Simulation summary

r²SCAN+D3(BJ) gives a sheet of HfSeTe (Cm) (1 layer) a surface electron affinity χ of 4.81 eV.

PBEsol predicts that ScAuAg (P4/mmm, no. 123) has a volume per atom of 17.9 Å^3/atom.

r2SCAN gives ScNbAs (Pnma, no. 62) a Nb NQCC (absolute value) of 24.8 MHz, a maximum niobium nuclear quadrupole resonance (NQR) frequency of 4.11 MHz, an EFG Vzz (As) of 4.71 ×10²¹ V/m², an As quadrupolar asymmetry parameter ηQ of 0.08, an As NQCC (absolute value) of 35.4 MHz and a maximum arsenic nuclear quadrupole resonance (NQR) frequency of 17.7 MHz.

EAM (force field) gives Fe2Ni (P-3m1) (-1% biaxial strain in the (11-20) plane) a volume per atom of 10.8 Å^3/atom.

PBEsol on HSE06 bands with spin–orbit coupling gives free holes in MgCd7Te8 (F-43m, no. 216) a m*_DOS (all valleys, 300 K) of 0.85 m₀, an effective density of states (300 K) of 2.0 ×10¹⁹ per cm³, a modeled Seebeck coefficient at a carrier concentration of 1 × 10¹⁸ cm⁻³ and 300 K of 450 uV/K, a modelled peak thermoelectric power factor at 300 K of 13 μW/(cm K²), an ε_inf of 6.90 and an εs of 9.8.

LAK predicts that Fe3Pd5 (Cmmm, no. 65) (FM ordering) (remark: doubtful: it includes the strain energy of another functional's geometry) has a heat of formation of -0.08 eV per atom.

r2SCAN predicts that Sc3MgNi4 (R-3m) has a Bader volume averaged over Sc sites of 10.7 Å^3, a Bader volume averaged over Mg sites of 5.7 Å^3 and a Bader volume averaged over Ni sites of 20.8 Å^3.

HSE06 gives BaSrMgSi2O7 (P21) an ε_inf of 2.70, a refractive index n of 1.64, a n_max − n_min of 0.021, a normal-incidence reflectance below the band gap of 0.059 and an electronic polarisability of 15.0 Å³ per formula unit.

r²SCAN+rVV10 shifted to the HSE06 gap predicts that Ba2ZnTeS5 (Cmc21, no. 36) has a calculated offset of the absorption onset above the band gap of 0.67 eV, a direct absorption onset at α = 10 μm⁻¹ of 2.58 eV, an optical absorption coefficient for vertical transitions at a wavelength of 589 nm of 2.8 per μm and a maximum theoretical PV efficiency for a 0.5-micrometer-thick absorber (direct absorption only) of 18.3 %.

LDA predicts that La2TaNbO8 (Cm) (remark: doubtful: it includes the strain energy of another functional's geometry) has a heat of formation of -3.57 eV per atom.

r²SCAN+rVV10 predicts that Cs2NaDyCl6 (Fm-3m, no. 225) (remark: 4f levels left out) has an energy above the convex hull of 0.0 meV per atom and a D_calc of 3.67 g cm⁻³.

PET-OMAD-S (machine-learned potential) gives Cr4Ru (I4/m) (+1% biaxial strain in the (001) plane) an energy relative to the unstrained structure of 3.207 meV per atom and an average in-plane stress (tensile positive) of 4.380 GPa.

r2SCAN gives the Hf5CSb3(11-22) surface (P63/mcm, no. 193) a surface energy σ of 1.17 J/m2.

r²SCAN+rVV10 with HSE06 band edges predicts that Li on Zn's site in K4ZnAs2 (R-3m) (remark: further charges may be stable) has a zero-phonon energy for electron capture at a centre of charge 0 of 0.42 eV, a lattice relaxation energy for electron capture by the 0 charge state of 0.24 eV, a mean phonon energy Eph for capture of an electron by the 0 charge state of 21 meV, a Huang–Rhys factor (lower bound) for electron capture in the 0 charge state of 11.3 and a classical energy barrier to non-radiative electron capture by the defect in charge state 0 of 0.04 eV.

r²SCAN+rVV10 predicts that the rhombohedral AgScO2 (11-20)/orthorhombic AlInN2 (010) [wurtzite (10-10)] interface, fit 3 has a work per unit area to separate the interface into two free surfaces of 2.12 J/m2, a shortest distance across the interface of 2.08 Å and an interface dipole (ID) of -1.23 eV.

r2SCAN predicts that Zr4CO (P2/m, no. 10) has a Bader volume averaged over Zr sites of 18.6 Å^3, a Bader volume averaged over C sites of 14.4 Å^3 and a Bader volume averaged over O sites of 11.3 Å^3.